Calculated properties

formula	space group	theory	result
delafossite YCuO₂	#166	PET-OMat-S+D3(BJ) (machine-learned potential)	conventional cell volume (hexagonal axes) 182.7 Å³; number of formula units Z 3
tetragonal Ba₃ZnN₂O	#123	optB88-vdW	unit cell volume (Z = 1) 156.0 Å³; volume per atom 22.28 Å³
rhombohedral HfTa(AsO₄)₃	#161	r²SCAN	cell volume V (hexagonal axes, 102 atoms) 1680 Å³; volume per atom 16.47 Å³
TmCd2SbO6	R3	r²SCAN	volume of the conventional unit cell (hexagonal axes) 386.4 Å³; number of formula units Z 3; volume per atom 12.88 Å³
triclinic C₁₀HgMn₂O₁₀	#2	r2SCAN+rVV10	cell volume V 338.8 Å³; number of atoms in the cell 23
trigonal Ga₅AlN₅P	#156	LDA	volume of the unit cell (Z = 1) 149.8 Å³; volume per atom 12.48 Å³
InAlO3	Pnma	r²SCAN	cell volume V 195.8 Å³; number of atoms in the cell 20
hexagonal LiMnAs	#189	r²SCAN	cell volume V 143.5 Å³; number of atoms in the cell 9
rhombohedral Na₂Hg(CO₃)₂	#148	r²SCAN	unit-cell volume (hexagonal axes) 391.4 Å³; number of formula units Z 3
La3Mg5	Cmmm	r²SCAN	cell volume 475.0 Å³; number of atoms in the cell 16
monoclinic TaNbGaB	#8	r²SCAN	conventional cell volume 240.1 Å³; number of atoms in the cell 16; volume per atom 15.00 Å³
tetragonal AlGaP₂	#115	PET-OMat-S (machine-learned potential)	unit-cell volume 83.53 Å³; number of formula units Z 1
monoclinic V₃O₇	#11	r2SCAN+U	unit-cell volume 289.0 Å³; number of atoms in the cell 20; volume per atom 14.45 Å³
monoclinic SnMoO₅	#11	rev-vdW-DF2	unit cell volume (Z = 2) 177.1 Å³
rhombohedral KAtO₃	#160	r²SCAN	conventional cell volume (hexagonal axes, Z = 3) 252.0 Å³
orthorhombic Rb₃TaO₄	#31	r2SCAN+rVV10	cell volume 380.0 Å³; number of formula units Z 2
monoclinic Sn₂SeBr₂	#12	r2SCAN+rVV10	cell volume 619.4 Å³; number of formula units Z 4
monoclinic NaAg₂GaF₈	#12	r²SCAN	unit cell volume (Z = 2) 330.5 Å³
tetragonal Sr₃Mn₂O₇	#139	r2SCAN+rVV10	cell volume 285.1 Å³; number of atoms in the cell 24
trigonal NiPt₂Al₃	#164	r²SCAN	cell volume V 81.72 Å³; number of atoms in the cell 6
tetragonal CaCo₂Ge₂	#139	LDA+U	cell volume V (10 atoms) 152.6 Å³
tetragonal CdTaNi₂	#123	mBEEF	unit cell volume (4 atoms) 58.90 Å³; volume per atom 14.73 Å³
cubic KBa₃	#225	LDA	cell volume 895.1 Å³; number of formula units Z 4
monoclinic NbMoCu₂Al₄	#5	PBEsol	unit-cell volume (Z = 6) 692.5 Å³; volume per atom 14.43 Å³